According to r2SCAN+rVV10, YPd3(111) deposited on CaSnF6(01-12) (remark: this method failed a lab check: work of separation) has a work of separation W_sep of 0.701 J/m^2.
According to r2SCAN+rVV10, P63/mmc Hf(0001) on P63/mmc BN(0001), fit 2 (remark: this method failed a lab check: work of separation) has a work of separation W_sep of 0.709 J/m^2.
At the r2SCAN+rVV10 level, AgBr(110) deposited on Te3SeO8(001), coincidence cell 2 shows a work of separation W_sep of 0.250 J/m^2, a minimum atom–atom distance between film and substrate of 2.36 Å and an interfacial dipole of 1.03 eV.
At the r2SCAN+rVV10 level, ZrSi(010) deposited on NiSi(001) shows a work of separation W_sep of 2.80 J/m^2, a minimum atom–atom distance between film and substrate of 2.24 Å and a ΔΦ (ZrSi relative to NiSi) of -0.02 eV.
At the r2SCAN+rVV10 level, Imma MgB7(010) on Pnma Sb2Se3(100) shows a work of separation W_sep of 2.13 J/m^2, a minimum atom–atom distance between film and substrate of 2.03 Å and an interfacial dipole of -0.552 eV.
At the r2SCAN+rVV10 level, I-42m Zr3GeO8(001) on R-3m Bi2Te2S(0001) shows a work of separation W_sep of 0.323 J/m^2 and a minimum atom–atom distance between film and substrate of 3.23 Å.
According to r2SCAN+rVV10, NbSe2(0001) deposited on CuBSe2(110) (remark: this method failed a lab check: work of separation) has a work of separation W_sep of 0.27 J/m^2.
According to r2SCAN+rVV10, Bi2GeO5(100) deposited on CaMnO3(010) has a work of separation W_sep of 2.42 J/m^2, a minimum atom–atom distance between film and substrate of 1.89 Å and an interfacial dipole of -3.58 eV.
According to r2SCAN+rVV10, cubic GeTe(100) deposited on Sb2Se3(100) has a work of separation W_sep of 0.276 J/m^2, a minimum atom–atom distance between film and substrate of 2.94 Å and an interfacial dipole of 0.0723 eV.
According to r2SCAN+rVV10, Se(10-10) deposited on Cu2CdGeS4(110) has a work of separation W_sep of 0.27 J/m^2, a minimum atom–atom distance between film and substrate of 2.80 Å and an interfacial dipole of -0.45 eV.
According to r2SCAN+rVV10, Cs2S3(110) deposited on ZrMo2O8(20-1) has a work of separation W_sep of 0.702 J/m^2, a minimum atom–atom distance between film and substrate of 2.49 Å and an interfacial dipole of -2.07 eV.
At the r2SCAN+rVV10 level, P63/mmc Ti3Al(10-10) on Fm-3m HoN(100) (remark: this method failed a lab check: work of separation) shows a work of separation W_sep of 2.26 J/m^2.
According to r2SCAN+rVV10, Y2C(10-14) deposited on ScBO3(10-14) (remark: this method failed a lab check: work of separation) has a work of separation W_sep of 1.45 J/m^2.
At the r2SCAN+rVV10 level, P42/mnm MgF2(110) on P4mm PbTiO3(100) shows a work of separation W_sep of 0.861 J/m^2, a minimum atom–atom distance between film and substrate of 1.97 Å and an interfacial dipole of 1.05 eV.
According to r2SCAN+rVV10, Sr3GeO(100) deposited on ZrS3(001) has a work of separation W_sep of 1.37 J/m^2, a minimum atom–atom distance between film and substrate of 2.83 Å and an interfacial dipole of -3.30 eV.
At the r2SCAN+rVV10 level, W2C(101) (ζ-Fe2N structure) with an Au(111) overlayer shows a work of separation W_sep of 2.93 J/m^2, an adhesion work (no more than twice the surface energy of the metal) of 2.45 J/m^2, a Young contact angle θ_Y of 0 ° and an interface spacing of 1.96 Å.
At the r2SCAN+rVV10 level, Ta(100) deposited on monoclinic HfZrO4(001) [ferroelectric hafnia (100)] (remark: this method failed a lab check: work of separation) shows a work of separation W_sep of 2.50 J/m^2.
At the r2SCAN+rVV10 level, B-terminated HfB2(0001) (aluminium diboride structure) with a Ga(010) overlayer shows a work of separation W_sep of 2.99 J/m^2, an adhesion work (no more than twice the surface energy of the metal) of 2.64 J/m^2, a Young contact angle θ_Y of 0 ° and an interface spacing of 1.94 Å.
At the r2SCAN+rVV10 level, B-terminated Ta2B(001) (CuAl2 structure) with a Cu(001) overlayer shows a work of separation W_sep of 3.91 J/m^2, an adhesion work (no more than twice the surface energy of the metal) of 3.91 J/m^2, a Young contact angle θ_Y of 20 ° and an interface spacing of 1.36 Å.
At the r2SCAN+rVV10 level, Fm-3m RbCl(100) on Fd-3m Si(100), fit 4 shows a work of separation W_sep of 0.302 J/m^2, a minimum atom–atom distance between film and substrate of 2.23 Å and an interfacial dipole of -2.38 eV.
At the r2SCAN+rVV10 level, P63/mmc WSe2(0001) on F-43m InAs(111)A shows a work of separation W_sep of 0.349 J/m^2, a minimum atom–atom distance between film and substrate of 3.30 Å and an interfacial dipole of -0.167 eV.
At the r2SCAN+rVV10 level, BaZrN2(001) deposited on TiO2(100) [P42/mnm] shows a work of separation W_sep of 0.694 J/m^2, a minimum atom–atom distance between film and substrate of 2.82 Å and an interfacial dipole of -2.76 eV.
According to r2SCAN+rVV10, Fm-3m TiN(100) on Fm-3m NaBr(100) (remark: this method failed a lab check: work of separation) has a work of separation W_sep of 0.360 J/m^2.
According to r2SCAN+rVV10, NiTe2(0001) deposited on KNdTe2(0001) (remark: this method failed a lab check: work of separation) has a work of separation W_sep of 0.29 J/m^2.